Crystal	Space group	Method	Remark	Result
Sr3Mg2Cu2Sb4	P-3m1	r²SCAN+SOC	The undoped crystal's own electrons and holes change the coefficient by 10 μV/K or more up to 10¹⁸ per cm³ at 600 K and up to 10¹⁹ at 900 K, and the second set's often at heavier doping and lower temperature too. Those values hang on the gap, and on giving electrons and holes the same relaxation time. r2SCAN usually makes a gap too narrow. HSE06 gives these bands a gap of 0.60 eV	undoped Seebeck coefficient (300 K) 255 μV/K; undoped Seebeck coefficient (600 K) 105 μV/K; undoped Seebeck coefficient (900 K) 61 μV/K
AuPS₄	P1̄, no. 2	r²SCAN+SOC	The undoped crystal's own electrons and holes change the coefficient by 10 μV/K or more up to 10¹⁸ per cm³ at 900 K, and the second set's often at heavier doping and lower temperature too. Those values hang on the gap, and on giving electrons and holes the same relaxation time. r2SCAN usually makes a gap too narrow. HSE06 gives these bands a gap of 1.90 eV	undoped Seebeck coefficient (600 K) -170 μV/K; undoped Seebeck coefficient (900 K) -55 μV/K
Ca₄Ni₃C₅	C2/m, no. 12	HSE06+SOC	-	undoped Seebeck coefficient (best conducting, 300 K) -21 μV/K; undoped Seebeck coefficient (best conducting, 600 K) -44 μV/K; undoped Seebeck coefficient (best conducting, 900 K) -64 μV/K; undoped Seebeck coefficient (second, 300 K) 52 μV/K; undoped Seebeck coefficient (second, 600 K) 84 μV/K; undoped Seebeck coefficient (second, 900 K) 100 μV/K
K₂P₃	Fmmm, no. 69	r²SCAN+SOC	The undoped crystal's own electrons and holes change the coefficient by 10 μV/K or more up to 10¹⁸ per cm³ at 900 K, and the second set's often at heavier doping and lower temperature too. Those values hang on the gap, and on giving electrons and holes the same relaxation time. r2SCAN usually makes a gap too narrow. HSE06 gives these bands a gap of 1.28 eV	undoped Seebeck coefficient (a, 600 K) 220 μV/K; undoped Seebeck coefficient (a, 900 K) 119 μV/K; undoped Seebeck coefficient (b, 600 K) 506 μV/K; undoped Seebeck coefficient (b, 900 K) 417 μV/K; undoped Seebeck coefficient (c, 600 K) -747 μV/K; undoped Seebeck coefficient (c, 900 K) -551 μV/K
wurtzite gallium antimonide	-	r²SCAN+SOC	The undoped crystal's own electrons and holes change the coefficient by 10 μV/K or more up to 10¹⁹ per cm³ at 600 K and up to 10¹⁹ at 900 K, and the second set's often at heavier doping and lower temperature too. Those values, of which some even have their sign reversed, hang on the gap, and on giving electrons and holes the same relaxation time. r2SCAN usually makes a gap too narrow. HSE06 gives these bands a gap of 0.50 eV	undoped Seebeck coefficient (a, 300 K) -143 μV/K; undoped Seebeck coefficient (a, 600 K) -177 μV/K; undoped Seebeck coefficient (a, 900 K) -174 μV/K; undoped Seebeck coefficient (c, 300 K) 177 μV/K; undoped Seebeck coefficient (c, 600 K) 14 μV/K; undoped Seebeck coefficient (c, 900 K) -119 μV/K
MgGaAlTe4	I-4	HSE06+SOC	-	undoped Seebeck coefficient (a, 900 K) -349 μV/K; undoped Seebeck coefficient (c, 900 K) -381 μV/K
ErAgPb	P6̄2m, no. 189	r²SCAN+SOC	The undoped crystal's own electrons and holes change the coefficient by 10 μV/K or more up to 10²⁰ per cm³ at 300 K, up to 10²¹ at 600 K and up to 10²¹ at 900 K, and the second set's often at heavier doping and lower temperature too. Those values, of which some even have their sign reversed, hang on the overlap, and on giving electrons and holes the same relaxation time. r2SCAN can close a real gap. In the DFT code and without spin-orbit coupling, HSE06 gives these bands no gap	undoped Seebeck coefficient (a, 300 K) -6 μV/K; undoped Seebeck coefficient (a, 600 K) 3 μV/K; undoped Seebeck coefficient (a, 900 K) 15 μV/K; undoped Seebeck coefficient (c, 300 K) -19 μV/K; undoped Seebeck coefficient (c, 600 K) -22 μV/K; undoped Seebeck coefficient (c, 900 K) -17 μV/K
AgCu₂TaS₄	P4̄2m, no. 111	r²SCAN+SOC	-	undoped Seebeck coefficient (900 K) 235 μV/K
stannite Ag₂CdSnS₄	-	HSE06+SOC	-	undoped Seebeck coefficient (900 K) -490 μV/K
Sr3Al2Sn2	Immm	HSE06+SOC	-	undoped Seebeck coefficient (300 K) -2 μV/K; undoped Seebeck coefficient (600 K) -4 μV/K; undoped Seebeck coefficient (900 K) -7 μV/K
MgCdTe₂	P3m1, no. 156	r²SCAN+SOC	The undoped crystal's own electrons and holes change the coefficient by 10 μV/K or more up to 10¹⁸ per cm³ at 900 K, and the second set's often at heavier doping and lower temperature too. Those values hang on the gap, and on giving electrons and holes the same relaxation time. r2SCAN usually makes a gap too narrow. HSE06 gives these bands a gap of 1.52 eV	undoped Seebeck coefficient (a, 600 K) -776 μV/K; undoped Seebeck coefficient (a, 900 K) -533 μV/K; undoped Seebeck coefficient (c, 600 K) -223 μV/K; undoped Seebeck coefficient (c, 900 K) -152 μV/K
SrAu₂SnS₄	I222, no. 23	HSE06+SOC	-	undoped Seebeck coefficient (a, 900 K) -524 μV/K; undoped Seebeck coefficient (b, 900 K) -124 μV/K; undoped Seebeck coefficient (c, 900 K) 320 μV/K
Ca₄GeP₄	P4₂/nmc, no. 137	HSE06+SOC	-	undoped Seebeck coefficient (a, 600 K) -210 μV/K; undoped Seebeck coefficient (a, 900 K) -167 μV/K; undoped Seebeck coefficient (c, 600 K) -325 μV/K; undoped Seebeck coefficient (c, 900 K) -226 μV/K
Y₂SnTe₄	C2/m, no. 12	r²SCAN+SOC	The undoped crystal's own electrons and holes change the coefficient by 10 μV/K or more up to 10¹⁸ per cm³ at 600 K and up to 10¹⁹ at 900 K, and the second set's often at heavier doping and lower temperature too. Those values, of which some even have their sign reversed, hang on the gap, and on giving electrons and holes the same relaxation time. r2SCAN usually makes a gap too narrow. HSE06 gives these bands a gap of 0.77 eV	undoped Seebeck coefficient (third, 300 K) -404 μV/K; undoped Seebeck coefficient (third, 600 K) -99 μV/K; undoped Seebeck coefficient (third, 900 K) -93 μV/K
ErBi₂O₄Cl	P4/mmm, no. 123	r²SCAN+SOC	-	undoped Seebeck coefficient (900 K) -627 μV/K
SrSn₄Te₅	Immm, no. 71	HSE06+SOC	-	undoped Seebeck coefficient (300 K) 144 μV/K; undoped Seebeck coefficient (600 K) 54 μV/K; undoped Seebeck coefficient (900 K) 18 μV/K
LaAs₂P₃	P2₁/m, no. 11	HSE06+SOC	-	undoped Seebeck coefficient (third, 300 K) -84 μV/K; undoped Seebeck coefficient (third, 600 K) -104 μV/K; undoped Seebeck coefficient (third, 900 K) -115 μV/K
scandium(III) telluride (Sc₂Te₃)	R3̄, no. 148	r²SCAN+SOC	The undoped crystal's own electrons and holes change the coefficient by 10 μV/K or more up to 10¹⁸ per cm³ at 300 K, up to 10¹⁹ at 600 K and up to 10²⁰ at 900 K, and the second set's often at heavier doping and lower temperature too. Those values hang on the gap, and on giving electrons and holes the same relaxation time. r2SCAN usually makes a gap too narrow. HSE06 gives these bands a gap of 0.56 eV	undoped Seebeck coefficient (300 K) 188 μV/K; undoped Seebeck coefficient (600 K) 118 μV/K; undoped Seebeck coefficient (900 K) 101 μV/K
BaBi₂Se₄	Cmcm, no. 63	r²SCAN+SOC	The undoped crystal's own electrons and holes change the coefficient by 10 μV/K or more up to 10¹⁹ per cm³ at 600 K and up to 10²⁰ at 900 K, and the second set's often at heavier doping and lower temperature too. Those values, of which some even have their sign reversed, hang on the gap, and on giving electrons and holes the same relaxation time. r2SCAN usually makes a gap too narrow. HSE06 gives these bands a gap of 0.38 eV	undoped Seebeck coefficient (300 K) -252 μV/K; undoped Seebeck coefficient (600 K) -147 μV/K; undoped Seebeck coefficient (900 K) -122 μV/K
Zr₂FePdSb₂	I4̄2d, no. 122	r²SCAN+SOC	The undoped crystal's own electrons and holes change the coefficient by 10 μV/K or more up to 10¹⁸ per cm³ at 600 K and up to 10¹⁹ at 900 K, and the second set's often at heavier doping and lower temperature too. Those values, of which some even have their sign reversed, hang on the gap, and on giving electrons and holes the same relaxation time. HSE06 gives these bands a gap of 1.12 eV	undoped Seebeck coefficient (600 K) -143 μV/K; undoped Seebeck coefficient (900 K) -99 μV/K
1T-titanium diselenide	-	r²SCAN+SOC	The undoped crystal's own electrons and holes change the coefficient by 10 μV/K or more up to 10²⁰ per cm³ at 300 K, up to 10²¹ at 600 K and up to 10²¹ at 900 K, and the second set's often at heavier doping and lower temperature too. Those values, of which some even have their sign reversed, hang on the overlap, and on giving electrons and holes the same relaxation time. r2SCAN can close a real gap. HSE06 gives these bands no gap	undoped Seebeck coefficient (a, 300 K) -16 μV/K; undoped Seebeck coefficient (a, 600 K) -24 μV/K; undoped Seebeck coefficient (a, 900 K) -24 μV/K; undoped Seebeck coefficient (c, 300 K) -3 μV/K; undoped Seebeck coefficient (c, 600 K) 33 μV/K; undoped Seebeck coefficient (c, 900 K) 63 μV/K
silicon phosphide (SiP)	R3̄m, no. 166	HSE06+SOC	-	undoped Seebeck coefficient (a, 600 K) -693 μV/K; undoped Seebeck coefficient (a, 900 K) -536 μV/K; undoped Seebeck coefficient (c, 600 K) 496 μV/K; undoped Seebeck coefficient (c, 900 K) 366 μV/K
Sr4Bi2O	I4/mmm	r²SCAN+SOC	The undoped crystal's own electrons and holes change the coefficient by 10 μV/K or more up to 10¹⁸ per cm³ at 900 K, and the second set's often at heavier doping and lower temperature too. Those values hang on the gap, and on giving electrons and holes the same relaxation time. r2SCAN usually makes a gap too narrow. HSE06 gives these bands a gap of 0.86 eV	undoped Seebeck coefficient (a, 600 K) -97 μV/K; undoped Seebeck coefficient (a, 900 K) -65 μV/K; undoped Seebeck coefficient (c, 600 K) 58 μV/K; undoped Seebeck coefficient (c, 900 K) 57 μV/K
AgCd2InSe4	I-42m	HSE06+SOC	-	undoped Seebeck coefficient (a, 600 K) -726 μV/K; undoped Seebeck coefficient (a, 900 K) -479 μV/K; undoped Seebeck coefficient (c, 600 K) -704 μV/K; undoped Seebeck coefficient (c, 900 K) -469 μV/K